## orthorhombic SbO$_{5}$As (space group P2$_{1}$2$_{1}$2$_{1}$), point defect $\mathrm{F_{O}}$, 4a site, fractional coordinates 0.08, 0.82, 0.03, growth limit where the defect forms most readily
r2SCAN with HSE06 band edges results
remark: further charges may be stable
formation energy with Fermi level at valence band top (charge +1): -2.47 eV
formation energy with Fermi level at valence band top (charge -1): 5.41 eV

## Ba2Ca6Pt (space group Fm-3m)
r2SCAN results
log moment slope with log volume: 5.48
hydrostatic bulk modulus: 15.2 GPa

## tetragonal MoSb$_{4}$O$_{12}$ (space group I4/mmm)
r2SCAN+U results
distance to the next valence band of its spin: 0.00 eV

## orthorhombic AlY$_{3}$O$_{6}$ (space group Cmc2$_{1}$), point defect $\mathrm{O_{i}}$, in the growth limit that most favours this defect
r2SCAN with HSE06 band edges results
formation energy with Fermi level in mid gap: 1.45 eV

## monoclinic C$_{7}$H$_{13}$NO$_{4}$ (space group Pc)
r2SCAN+SOC results
r2SCAN gap with the coupling: 5.48 eV

## tetragonal Rh$_{2}$SrGe$_{2}$ (space group I4/mmm)
r2SCAN+SOC results
remark: The undoped crystal's own electrons and holes change the coefficient by 10 μV/K or more up to 10²¹ per cm³ at 300 K, up to 10²¹ at 600 K and up to 10²¹ at 900 K, and the second set's often at heavier doping and lower temperature too. Those values, of which some even have their sign reversed, hang on the overlap, and on giving electrons and holes the same relaxation time
undoped conductivity over relaxation time (300 K): 340 ×10¹⁸ per Ω m s
undoped conductivity over relaxation time (600 K): 330 ×10¹⁸ per Ω m s
undoped conductivity over relaxation time (900 K): 330 ×10¹⁸ per Ω m s

## hexagonal RuBaO$_{3}$ (space group P6$_{3}$mc)
PBEsol results
density of states within about 0.2 eV of the Fermi level: 0.675 states/eV per atom

## tetragonal V$_{3}$S$_{2}$ (space group I4/mmm)
optB88-vdW results
remark: without LO-TO splitting
highest zone-center phonon frequency: 389 cm⁻¹